Q: What does DFT-r2SCAN give for K4CePu3O12 [P-1, triclinic]?
A: The net spin magnetic moment including spin–orbit interaction is 1.89 μB per formula unit.

Q: What does DFT-r2SCAN give for Zr12Al3Sb [Pmmm, orthorhombic]?
A: The net spin magnetic moment including spin–orbit interaction is 2.56 μB per formula unit.

Q: What does DFT-r2SCAN give for Y5PtCu2 [I4/mcm, tetragonal]?
A: The net spin magnetic moment including spin–orbit interaction is 1.48 μB per formula unit.

Q: What does DFT-r2SCAN give for Y10In3Sn3 [P-62m]?
A: The net spin magnetic moment including spin–orbit interaction is 0.75 μB per formula unit.

Q: What does DFT-r2SCAN give for Cs2AlTe3O12 [R-3m, rhombohedral]?
A: The net spin magnetic moment including spin–orbit interaction is 1.00 μB per formula unit.

Q: What does DFT-r2SCAN give for Ti12AuSn3 [Pmmm, orthorhombic]?
A: The net spin magnetic moment including spin–orbit interaction is 3.35 μB per formula unit.

Task: estimate the r2SCAN+U result for Rb2CdNp3O12 [P-1, triclinic].
Answer: net spin magnetic moment including spin–orbit interaction 0.95 μB per formula unit

Q: What does DFT-r2SCAN give for Na2TlCaF8 [Pmmm, orthorhombic]?
A: The net spin magnetic moment including spin–orbit interaction is 1.00 μB per formula unit.

Q: What does DFT-r2SCAN give for Y3AuZn3 [Imm2, orthorhombic]?
A: The net spin magnetic moment including spin–orbit interaction is 0.75 μB per formula unit.